Task: estimate the r²SCAN result for monoclinic Sc3Se4 in C2/m, #12.
Answer: energy below which phonons contribute half of the electrical resistivity at 77 K 16 meV

Task: estimate the r²SCAN result for hexagonal CaMgGa in P-62m, #189.
Answer: energy below which phonons contribute half of the electrical resistivity at 77 K 12 meV

Q: What does PBEsol + spin-orbit coupling give for hexagonal SnNb3S6 in P6322, #182?
A: The energy below which phonons contribute half of the electrical resistivity at 77 K is 20 meV.

Task: estimate the r²SCAN result for orthorhombic ZrRhGe in Pnma, #62.
Answer: energy below which phonons contribute half of the electrical resistivity at 77 K 14 meV

Task: estimate the r²SCAN result for TaPt3 in Pmmn.
Answer: energy below which phonons contribute half of the electrical resistivity at 77 K 12 meV

Q: What does r²SCAN give for orthorhombic Sr4GaSi3 in Pmm2, #25?
A: The energy below which phonons contribute half of the electrical resistivity at 77 K is 12 meV.

Task: estimate the r²SCAN result for HfTi3N4 in Cmmm.
Answer: energy below which phonons contribute half of the electrical resistivity at 77 K 20 meV

Task: estimate the r²SCAN result for orthorhombic SrPd2In5 in Immm, #71.
Answer: energy below which phonons contribute half of the electrical resistivity at 77 K 8.7 meV

Task: estimate the r²SCAN result for tetragonal Hf3Si2 in P4/mbm, #127.
Answer: energy below which phonons contribute half of the electrical resistivity at 77 K 14 meV

Task: estimate the r²SCAN result for tetragonal Ba2Ga7Sn in P-4m2, #115.
Answer: energy below which phonons contribute half of the electrical resistivity at 77 K 9.8 meV

Q: What does r²SCAN give for hexagonal ZrPtGa in P-62c, #190?
A: The energy below which phonons contribute half of the electrical resistivity at 77 K is 10 meV.

Q: What does PBEsol + spin-orbit coupling give for rhombohedral Bi2InTe4 in R-3m, #166?
A: The energy below which phonons contribute half of the electrical resistivity at 77 K is 8.2 meV.

Task: estimate the r²SCAN result for cubic ZrCu4Ag in F-43m, #216.
Answer: energy below which phonons contribute half of the electrical resistivity at 77 K 15 meV

Task: estimate the r²SCAN result for filled skutterudite BaRu4P12.
Answer: energy below which phonons contribute half of the electrical resistivity at 77 K 18 meV

Q: What does r²SCAN give for kotulskite (palladium monotelluride)?
A: The energy below which phonons contribute half of the electrical resistivity at 77 K is 9.0 meV.